DFT results

| formula | space group | case | theory | remark | result | observed |
|---|---|---|---|---|---|---|
| Cs2RbVCl6 | Fm-3m | - | r²SCAN+U | - | ΔEf -2.00 eV/atom | - |
| Cd2MgS3 | P3m1, No. 156 | - | PET-OMAD-S (machine-learned potential) | - | average volume per atom 24.0 Å³ per atom | - |
| Ba2BiCuSe4 | Cmc21 | - | r²SCAN+rVV10 | - | ΔEf -1.36 eV/atom | - |
| AgCuIrRu | P4mm, No. 99 | - | DFT (PBEsol) | without LO-TO splitting | maximum zone-center phonon frequency (no LO-TO splitting) 253 cm-1 | - |
| CuTaTe5 | I-4, No. 82 | - | r²SCAN+rVV10 | - | density ρ 6.35 g/cm3; energy relative to competing phases 206 meV atom⁻¹; atomization energy per atom 3.62 eV/atom | - |
| VNbC | P3m1 | on the lattice of TaNbC | AM05 | - | density of states N(E) averaged over approximately EF ± 0.2 eV 0.656 states/eV per atom | - |
| AlNb4 | I4/mmm, No. 139 | - | DFT (r2SCAN) | - | shear modulus G 45 GPa; E 123 GPa | - |
| rhombohedral N3Na | - | - | LDA+SOC | - | electron band mass 1.43 m_0 | - |
| AuCuSn2 | P-31m, No. 162 | - | DFT (PBEsol) | - | average volume per atom 20.5 Å³ per atom | - |
| CoTe2 | Pnnm | - | DFT (PBEsol) | - | ΔEf -0.23 eV/atom | formation enthalpy -19.5 kcal/mol (measured at 603-723 K, corrected to 298 K with estimated heat capacity change, emf cell) |
| Al2AsB2N3 | Pmm2, No. 25 | at 2 gigapascals | rev-vdW-DF2 | - | direction-averaged hole mass mh (harmonic mean) 1.209 m_0 | - |
| Cl3GeRb | R3m, No. 160 | - | r²SCAN+rVV10 | - | ΔEf -1.53 eV/atom | - |
| CaMgSn2O6 | R-3 | - | hybrid DFT (HSE06) | - | calculated minimum vertical gap between the valence and conduction bands 4.67 eV | - |
| B3 OZn | - | at 6 gigapascals | DFT (PBEsol) | doubtful | average linear thermal expansion coefficient at room temperature 1.007 ppm/K | OZn (P63mc) at ambient pressure: linear thermal expansion coefficient 4 10⁻⁶/K (average coefficient) |
| HfZrN2I2 | Pmm2 | temperature: 300, carriers: holes, doping: 19 | DFT (r2SCAN) | - | μh (AMSET, 300 K, second-best axis) 38 cm² V⁻¹ s⁻¹; fraction of hole scattering due to polar phonons in the pure crystal at room temperature 95 %; AMSET-calculated mobility at room temperature for a hole concentration of 10¹⁹ cm⁻³ 65 cm² V⁻¹ s⁻¹; electrical conductivity σ computed with AMSET for 10¹⁹ cm⁻³ hole doping at room temperature 104 S/cm; peak p-type ZT at room temperature with an assumed lattice thermal conductivity 0.15; hole deformation potential 3.2 eV | - |
| Ta2WN3 | P-6 | on the lattice of Ta2NbN3 | DFT (PBEsol) | - | resistivity ρ at 300 K 38.9 uOhm cm | - |
| Ag2KSe4Ta | Ama2, No. 40 | - | r²SCAN+rVV10 | - | ΔEf -0.73 eV/atom | - |
| DyHO | Pnma | - | hybrid DFT (HSE06) | 4f levels left out | calculated VBM–CBM gap 4.01 eV | - |
| GaSe | - | 2D sheet, 180°-twisted bilayer, Se-on-Se stacking | DFT-LDA | - | binding energy per unit area between the two layers 0.066 J m⁻² | - |
| C2VWZr | R3m, No. 160 | - | DFT (PBEsol) | without LO-TO splitting | maximum zone-center phonon frequency (no LO-TO splitting) 671 cm-1 | - |
| Ga-I | - | at 5 gigapascals | DFT (PBEsol) | - | resistivity ρ at 300 K 11.1 uOhm cm | Ga (Cmce) at ambient pressure: resistivity 14.9 μΩ cm (298 K, conductivity) |
| Ba2MnRb5Si2 | Amm2, No. 38 | - | DFT (r2SCAN) | - | magnetization M 0.01 μ_B/atom | - |
| Nb3RhSe6 | P6322, No. 182 | - | DFT (r2SCAN) | - | solar absorptivity of a planar surface 58 %; daylight transmittance at a film thickness of 200 nm 0.0 %; ratio of the second-largest to the largest principal plasma energy 0.82; optical reflectance for 555 nm light 39 %; −ε′/ε″ (555 nm) 0.00; reflectance difference between polarizations at 555 nm 9 points | - |
| OPa | Pm-3m, No. 221 | - | DFT (r2SCAN) | - | ΔEf -2.51 eV/atom | - |